Calculated properties

Formula & Symmetry & System & Theory & Remark & Result \\
\hline
CoFeIrNi & No. 47 & 193Ir Mössbauer spectroscopy & r2SCAN & - & Ir Mössbauer shift δ (w.r.t. Ir metal) 0.73 mm/s \\
RaMgCrF7 & P21/c & - & r2SCAN+U & the magnetic order is undecided & highest magnetic moment on any atom 2.37 μ_B; magnetization 0.26 T; magnetic energy difference ΔE = E$_{other}$ − E$_{FM}$ (lowest-energy other order) 0.0 meV per magnetic atom \\
C$_{12}$H$_{12}$CdCl$_2$N$_4$ & No. 2 & - & r2SCAN+rVV10 & - & splitting of the top two valence bands 0.03 eV \\
BaCu2Si2 & Cmcm & - & r2SCAN & - & 11 component of the elastic stiffness tensor in Voigt notation 124 GPa; 12 component of the elastic stiffness tensor in Voigt notation 49.8 GPa; 13 component of the elastic stiffness tensor in Voigt notation 22.4 GPa; 22 component of the elastic stiffness tensor in Voigt notation 97.2 GPa; 23 component of the elastic stiffness tensor in Voigt notation 47.9 GPa; 33 component of the elastic stiffness tensor in Voigt notation 80.0 GPa \\
B$_2$LaNi$_8$Sr & No. 191 & - & PBEsol & - & elastic shear modulus 76 GPa; tensile modulus 195 GPa \\
Cs4PCl & R-3m & - & r2SCAN+rVV10 & - & occupation n_5p per Cs atom 6.0; mean energy of the filled cesium 5p states measured from the valence band edge -10.17 eV; occupation n_3p per P atom 4.8; mean energy of the filled phosphorus 3p states measured from the valence band edge -0.34 eV; occupation n_3p per Cl atom 5.8; mean energy of the filled chlorine 3p states measured from the valence band edge -5.06 eV \\
AlP$_{3}$N$_{3}$Cl$_{9}$ & Pmn2$_{1}$, orthorhombic & - & r2SCAN+rVV10 & - & E$_{hull}$ 16 meV/atom; cohesion energy 3.57 eV atom⁻¹; theoretical density 2.14 g/cm3 \\
Mo$_3$Nb$_4$Pt & No. 47 & +4.5% biaxial strain in the (001) plane & rev-vdW-DF2 & - & density of states within about 0.2 eV of the Fermi energy 0.741 states/eV per atom; strain energy 58.63 meV/atom; average in-plane stress (tensile positive) 11.98 GPa \\
ZrPd2Mg & Fm-3m & - & PBEsol & without LO-TO splitting & highest phonon wavenumber at q = 0 (without LO–TO splitting) 265 cm-1 \\
C24H26N4Ni2O16 & P-1 & - & r2SCAN+rVV10 & - & E$_{hull}$ 219 meV/atom; cohesion energy 4.94 eV atom⁻¹; theoretical density 1.83 g/cm3 \\
GeSn3 & I-42d & - & MACE-MPA-0 (machine-learned potential) & without LO-TO splitting & highest phonon wavenumber at q = 0 (without LO–TO splitting) 178 cm-1 \\
L10 PtV & - & at 600 K & r2SCAN & - & wavenumber below which vibrational modes carry 50% of the heat current 103 cm-1; wavenumber below which vibrational modes carry 90% of the heat current 188 cm-1 \\